monoclinic Sr3MgGe2O8 (C2/c) was studied in DFT-r2SCAN, where its calculated band gap equals 4.6 eV. Within DFT-r2SCAN, orthorhombic Ba2MgAu (Amm2) is found to have a Drude plasma frequency of 2.83 eV, an RMS Fermi velocity of 3.99 ×10⁵ m/s, an interconnect figure of merit ρλ of 25.9 ×10⁻¹⁶ Ω m², a minimum plasma frequency of 2.26 eV, an ω_p,max of 3.18 eV and a figure of merit ρλ along the optimal transport axis of 21.3 ×10⁻¹⁶ Ω m². monoclinic CrP4O11 (P21/c) was studied in DFT-HSE06, where its calculated band gap equals 4.0 eV. orthorhombic VW2CN2 (Amm2) was studied in DFT-HSE06 (remark: doubtful: it includes the strain energy of another functional's geometry), where its heat of formation equals -0.4 eV atom⁻¹. Within r2SCAN+rVV10 with HSE06 band edges, the S_As defect in monoclinic BaAs2 (Pc) (2a position (0.72, 0.15, 0.25), optimal growth conditions for forming this defect) (remark: further charges may be stable) is found to have a defect formation energy ΔH_D,q (q = +1, E_F = E_V) of 1.47 eV, a defect formation energy ΔH_D,q (q = 0, E_F = E_V) of 2.02 eV and a defect formation energy ΔH_D,q (q = -1, E_F = E_V) of 2.58 eV. Within DFT-r2SCAN, a random solid solution of LaCo0.5Rh1.5Ge2 (I4/mmm) is found to have an average sphere-integrated spin moment magnitude per Co atom of 1.30 Bohr magnetons. NaCl-type dysprosium phosphide was studied in DFT-r2SCAN (remark: metallic, and in good metals electrons carry most of the heat), where its K/μ equals 1.39, its longitudinal elastic wave velocity (v_l) equals 5.06 km/s, its shear wave velocity equals 3.07 km/s, its average elastic wave velocity v_m equals 3.39 km/s, its Debye temperature θ_D equals 356 K and its minimum lattice thermal conductivity κ_min equals 0.78 W/mK. tetragonal Gd2RhGa4Ge2 (I4/mmm) was studied in DFT-r2SCAN, where its per-atom electron population of the occupied Ge(4p) states equals 2.8 and its occupied Ge 4p band center relative to the Fermi level equals -2.59 eV. Within DFT-r2SCAN, the (2-1-11) surface of Co7Ni2 (P-31m) is found to have a workfunction of 5.0 eV. rhombohedral BaGa2Sb2O7 (R32) was studied in DFT-r2SCAN, where its powder d_eff equals 2.02 pm/V, its d_max for E(2ω) ∥ E(ω) equals 2.93 pm/V and its Miller coefficient equals 0.152 pm/V. Ti4MoC5 (I4/m) (spin-orbit: if heavy) was studied in anisotropic Eliashberg theory in r2SCAN, where its T_c (anisotropic Eliashberg, r2SCAN, any SOC correction included) equals 6.3 K. monoclinic TlPuGeS3 (P21/m) was studied in r2SCAN+rVV10 shifted to the HSE06 gap, where its n(589 nm) at 32° from the a axis equals 2.93, its refractive index (589 nm, 43° from c) equals 3.17 and its RI (λ = 589 nm, close to the ac-plane normal) equals 3.39. rhombohedral CaBi3O6 (R-3) was studied in DFT-r2SCAN, where its Drude plasma frequency equals 2.72 eV, its RMS Fermi velocity equals 4.34 ×10⁵ m/s, its interconnect figure of merit ρλ equals 29.2 ×10⁻¹⁶ Ω m², its minimum plasma frequency equals 1.05 eV, its ω_p,max equals 4.48 eV and its figure of merit ρλ along the optimal transport axis equals 11.2 ×10⁻¹⁶ Ω m². The (130) surface of CsCuThTe3 (Cmcm) was studied in r2SCAN+rVV10, where its surface energy σ equals 0.4 J/m^2. Within DFT-r2SCAN, Ba3Ta2O7 (I4/mmm) is found to have a Ba 5d partial density of states at the Fermi level per eV per Ba atom of 0.13, a Ta 5d partial density of states at the Fermi level per eV per Ta atom of 0.99 and an O 2p partial density of states at the Fermi level per eV per O atom of 0.044. cubic AgHg4 (Im-3m) was studied in DFT-r2SCAN, where its magnetic moment equals 0.0 μB per atom.